First-principles data

Q: What does r2SCAN give for LaMgAg [I4/mmm, no. 139]?
A: The ρλ product along [001] is 15.86 10⁻¹⁶ Ω m².